Simulation summary

formula  symmetry  method  result
PbYIO6  P-31c  r2SCAN shifted to the HSE06 gap  ordinary-ray index of refraction at a wavelength of 589 nm 2.05; refractive index along the c axis at 589 nm 2.00
calcium manganate  Cmcm  r2SCAN+U shifted to the HSE06 gap  refractive index na at 589 nm 3.08; refractive index for 589 nm light polarised parallel to the b-axis 2.89; refractive index along the c axis at 589 nm 2.88
Ca5Ga2As6  Pbam  r2SCAN shifted to the HSE06 gap  refractive index na at 589 nm 3.54; refractive index for 589 nm light polarised parallel to the b-axis 3.72; refractive index along the c axis at 589 nm 3.67
Ba2ZnBi2  Ibam  r2SCAN+rVV10 shifted to the HSE06 gap  refractive index na at 589 nm 4.29; refractive index for 589 nm light polarised parallel to the b-axis 4.13; refractive index along the c axis at 589 nm 3.70
RaPH  R3m  r2SCAN+rVV10 shifted to the HSE06 gap  ordinary-ray index of refraction at a wavelength of 589 nm 2.91; refractive index along the c axis at 589 nm 2.61
BaCa2F8  C2/m  r2SCAN shifted to the HSE06 gap  refractive index at 589 nm for light polarized at 42° to a 1.47; refractive index for 589 nm light polarised parallel to the b-axis 1.62; n at 589 nm along the indicatrix axis 42° from the crystallographic c axis 2.03
KLiPuBr5  C2/c  r2SCAN+rVV10 shifted to the HSE06 gap  index of refraction at 589 nm almost perpendicular to the ab-plane 1.71; refractive index at 589 nm for light polarized at 6° to a 1.73; refractive index for 589 nm light polarised parallel to the b-axis 1.73
Cs2TeI2Br4  I4/mmm  r2SCAN+rVV10 shifted to the HSE06 gap  ordinary-ray index of refraction at a wavelength of 589 nm 2.48; refractive index along the c axis at 589 nm 3.04
LiPtInO4  Imma  r2SCAN shifted to the HSE06 gap  refractive index na at 589 nm 2.24; refractive index for 589 nm light polarised parallel to the b-axis 2.08; refractive index along the c axis at 589 nm 2.14
CsScCl4  Pbcn  r2SCAN+rVV10 shifted to the HSE06 gap  refractive index na at 589 nm 1.66; refractive index for 589 nm light polarised parallel to the b-axis 1.66; refractive index along the c axis at 589 nm 1.64
arsenopyrite-type FeAsTe  -  r2SCAN shifted to the HSE06 gap  refractive index for 589 nm light polarised parallel to the b-axis 4.95; n at 589 nm along the indicatrix axis 35° from the crystallographic c axis 5.01; refractive index at 589 nm for light polarized at 11° to a 5.24
C8H21Cl2NOPdS2  P-1  r2SCAN+rVV10 shifted to the HSE06 gap  refractive index at 589 nm for light polarized at 28° to a 1.71; n at 589 nm along the indicatrix axis 30° from the crystallographic c axis 1.80; refractive index n for 589 nm light polarised nearly perpendicular to (010) 1.86
Tl3PaF7  Cm  r2SCAN shifted to the HSE06 gap  refractive index nearly perpendicular to (100) at a wavelength of 589 nm 1.77; refractive index for 589 nm light polarised parallel to the b-axis 1.81; n at 589 nm along the indicatrix axis 9° from the crystallographic c axis 1.89
Ag8Se2S  Cm  r2SCAN shifted to the HSE06 gap  index of refraction at 589 nm almost perpendicular to the ab-plane 4.00; refractive index for 589 nm light polarised parallel to the b-axis 3.57; refractive index at 589 nm for light polarized at 9° to a 3.66
ordered W0.75Mo0.25Te1.5Se0.5  P3m1  r2SCAN+rVV10 shifted to the HSE06 gap  ordinary-ray index of refraction at a wavelength of 589 nm 4.84; refractive index along the c axis at 589 nm 3.80
Nd(OH)2Cl  P21/m  r2SCAN shifted to the HSE06 gap  refractive index nearly perpendicular to (100) at a wavelength of 589 nm 1.82; refractive index for 589 nm light polarised parallel to the b-axis 1.84; n at 589 nm along the indicatrix axis 3° from the crystallographic c axis 1.84